Simulation summary

Q: What does DFT-r2SCAN give for Ti3Ni4P4 (Immm)?
A: The Fermi-level DOS projected onto Ti 3d orbitals (per eV per Ti atom) is 1.15, the Fermi-level DOS projected onto Ni 3d orbitals (per eV per Ni atom) is 0.48 and the Fermi-level DOS projected onto P 3p orbitals (per eV per P atom) is 0.14.

Q: What does phonons alone in r2SCAN, at 300 K give for Mg2In (P-62m) (spin-orbit: if heavy)?
A: The resistivity due to phonon scattering at 300 K, calculated with the r2SCAN functional and any correction for spin-orbit interaction is 13.07 uOhm cm and the electron MFP at 300 K (r²SCAN, incl. SOC correction if any) is 11.5 nm.

Task: estimate the WC result for CaZrN2 (R-3m, #166) (under 4 GPa) (remark: without LO-TO splitting).
Answer: highest Γ-point phonon frequency 620 cm⁻¹

In experiments on LaS2 (cubic), the density is 4.9 g/cm³ (theoretical density). In experiments on LaS2 (phase not stated), the cohesive energy is 377.81 kcal/mol.
Task: estimate the DFT-r2SCAN result for LaS2 (Pnma, #62).
Answer: energy above the convex hull 0.0 meV atom⁻¹, cohesive energy E_c 5.43 eV per atom and density 4.82 g/cm^3

Task: estimate the r2SCAN on a learned potential's paths result for B migration by the vacancy mechanism in cubic BAs (F-43m) (charge: 3, path: the easiest).
Answer: diffusion barrier 3.46 eV

As measured, GaN (P63mc) has a band gap of 3.4 eV (wurtzite, at Γ).
Q: What does DD-r2SCANH give for wurtzite GaN (P6_3mc, #186)?
A: The theoretical E_g (direct) is 3.546 eV.

Q: What does DFT-r2SCAN give for TmFe2Ge2 (I4/mmm, #139)?
A: The imaginary part of the interband dielectric function at 3 eV is 10 and the imaginary part of the interband dielectric function at 5 eV is 9.6.

Q: What does DFT-r2SCAN give for antiperovskite Sc3PbB?
A: The electronic density of states N(E_F) with SO coupling is 0.22 per eV per atom.

Q: What does rVV10 give for a two-dimensional structure of Sc2BiSbTe6 (Pm, #6) (thickness of 2 layers)?
A: The energy of cleavage is 0.57 J m⁻².

Task: estimate the DFT-r2SCAN result for Y2MgCo5B2 (P4/mbm, #127).
Answer: theoretical bandgap 0.00 eV

Task: estimate the HSE06 + SOC result for free holes in Hg2CdZnS4 (I-42m, #121).
Answer: peak relaxation-time-normalized power factor at 300 K with S at least 100 μV K⁻¹ in absolute value 12 ×10¹⁰ W/(m K² s)

Task: estimate the DFT-PBEsol result for Ag3InGa2S6 (C2/m, #12) (remark: doubtful: it relaxed to a cell whose proportions differ from the given one's by over 8%).
Answer: cell volume per atom 21.1 A^3/atom

Task: estimate the r2SCAN+U result for CrF3 (R-3c) (at 300 K).
Answer: phonon thermal conductivity 19 W/(m·K), κ_L (isotopically pure) 19 W/(m·K), phonon thermal conductivity κ_ph in grains of size 100 nm 13 W/(m·K), thermal diffusivity due to phonons 6.8 mm²/s, constant-volume volumetric heat capacity ρc_v 2.83 MJ/(m³ K) and anharmonic phonon linewidth as a percentage of phonon frequency (weighted by heat capacity) 1.1

Task: estimate the HSE06 + SOC result for AlP/Zn0.8125Cd0.1875S on Zn0.8125Cd0.1875S(110) (remark: this method failed a lab check: barrier for electrons).
Answer: conduction band offset (second layer relative to the first layer) 0.143 eV

Q: What does DFT-PBEsol give for In4NAs2Bi (P3m1, #156)?
A: The B_0 is 53 GPa.

Task: estimate the r2SCAN+rVV10 result for ZrNBr (R-3m, #166).
Answer: √⟨u²⟩ per Cartesian component for Zr at 298 K 0.067 Å, √⟨u²⟩ per Cartesian component for N at 298 K 0.075 Å and √⟨u²⟩ per Cartesian component for Br at 298 K 0.089 Å